Computed values

We ran r2SCAN on MgGa₂GeO₆ (C2/c, no. 15) and found that its averaged Mg self-IFC is 110 N/m, its averaged Ga self-IFC is 347 N/m, its averaged Ge self-IFC is 588 N/m and its averaged O self-IFC is 261 N/m.
When AuCu3-type YPd₃ is calculated with r2SCAN, the averaged Y self-IFC is 121 N/m and the averaged Pd self-IFC is 97 N/m.
When K₂MnU₃O₁₁ (R3̄c, no. 167) is calculated with r2SCAN+U, the averaged K self-IFC is 43 N/m, the averaged Mn self-IFC is 104 N/m, the averaged U self-IFC is 616 N/m and the averaged O self-IFC is 166 N/m.
We ran r2SCAN on Mg₂InTaO₆ (R3, no. 146) and found that its averaged Mg self-IFC is 166 N/m, its averaged In self-IFC is 277 N/m, its averaged Ta self-IFC is 522 N/m and its averaged O self-IFC is 218 N/m.
We ran r2SCAN on CaLaAlO4 (I4mm) and found that its averaged Ca self-IFC is 118 N/m, its averaged La self-IFC is 225 N/m, its averaged Al self-IFC is 342 N/m and its averaged O self-IFC is 187 N/m.
We ran r2SCAN+rVV10 on CuVO(SeO₃)₂ (P2₁/c, no. 14) and found that its averaged Cu self-IFC is 191 N/m, its averaged V self-IFC is 476 N/m, its averaged Se self-IFC is 513 N/m and its averaged O self-IFC is 241 N/m.
When Ag2ZrTeO6 (R-3) is calculated with r2SCAN, the averaged Ag self-IFC is 64 N/m, the averaged Zr self-IFC is 283 N/m, the averaged Te self-IFC is 673 N/m and the averaged O self-IFC is 200 N/m.
We ran r2SCAN on TiGeSi (C2/c, no. 15) and found that its averaged Ti self-IFC is 199 N/m, its averaged Ge self-IFC is 139 N/m and its averaged Si self-IFC is 121 N/m.
When BaIn(BO3)F2 (P63/m) is calculated with r2SCAN, the averaged Ba self-IFC is 73 N/m, the averaged In self-IFC is 319 N/m, the averaged B self-IFC is 638 N/m, the averaged O self-IFC is 332 N/m and the averaged F self-IFC is 79 N/m.
We ran r2SCAN+U on ZnNiScO₄ (C2/c, no. 15) and found that its averaged Zn self-IFC is 151 N/m, its averaged Ni self-IFC is 342 N/m, its averaged Sc self-IFC is 265 N/m and its averaged O self-IFC is 204 N/m.
When BaMnAlF₇ (C2/c, no. 15) is calculated with r2SCAN+U, the averaged Ba self-IFC is 94 N/m, the averaged Mn self-IFC is 151 N/m, the averaged Al self-IFC is 401 N/m and the averaged F self-IFC is 126 N/m.
When Ba2Y3Si2O8F5 (Pba2) is calculated with r2SCAN, the averaged Ba self-IFC is 102 N/m, the averaged Y self-IFC is 251 N/m, the averaged Si self-IFC is 744 N/m, the averaged O self-IFC is 276 N/m and the averaged F self-IFC is 85 N/m.
When WO₂F₂ (Cmcm, no. 63) is calculated with r2SCAN+rVV10, the averaged W self-IFC is 894 N/m, the averaged O self-IFC is 321 N/m and the averaged F self-IFC is 193 N/m.
We ran r2SCAN on Li₄OsH₆ (R3̄c, no. 167) and found that its averaged Li self-IFC is 47 N/m, its averaged Os self-IFC is 548 N/m and its averaged H self-IFC is 85 N/m.
We ran r2SCAN on Ba₃(PSe₄)(PO₄) (P1̄, no. 2) and found that its averaged Ba self-IFC is 73 N/m, its averaged P self-IFC is 642 N/m, its averaged O self-IFC is 300 N/m and its averaged Se self-IFC is 109 N/m.
When BaSrMnSe₃ (Pnma, no. 62) is calculated with r2SCAN+rVV10, the averaged Ba self-IFC is 76 N/m, the averaged Sr self-IFC is 62 N/m, the averaged Mn self-IFC is 101 N/m and the averaged Se self-IFC is 83 N/m.
We ran r2SCAN on Zr2SnC MAX phase (P63/mmc) and found that its averaged Zr self-IFC is 221 N/m, its averaged Sn self-IFC is 98 N/m and its averaged C self-IFC is 198 N/m.
We ran r2SCAN on AgAuF6 (P312) and found that its averaged Ag self-IFC is 115 N/m, its averaged Au self-IFC is 815 N/m and its averaged F self-IFC is 120 N/m.
We ran r2SCAN on CoP₂ (P2₁/c, no. 14) and found that its averaged Co self-IFC is 314 N/m and its averaged P self-IFC is 238 N/m.
We ran r2SCAN+rVV10 on BaZnOTe (P6₃mc, no. 186) and found that its averaged Ba self-IFC is 91 N/m, its averaged Zn self-IFC is 124 N/m, its averaged O self-IFC is 130 N/m and its averaged Te self-IFC is 92 N/m.
When Na3TiCl6 (P21/c) is calculated with r2SCAN+U, the averaged Na self-IFC is 28 N/m, the averaged Ti self-IFC is 179 N/m and the averaged Cl self-IFC is 61 N/m.
We ran r2SCAN on α-Cu3V2O8 (P-1) and found that its averaged Cu self-IFC is 203 N/m, its averaged V self-IFC is 709 N/m and its averaged O self-IFC is 244 N/m.
When NaCaAlF₆·H₂O (P2₁/c, no. 14) is calculated with r2SCAN, the averaged Na self-IFC is 47 N/m, the averaged Ca self-IFC is 143 N/m, the averaged Al self-IFC is 393 N/m, the averaged O self-IFC is 594 N/m, the averaged H self-IFC is 280 N/m and the averaged F self-IFC is 130 N/m.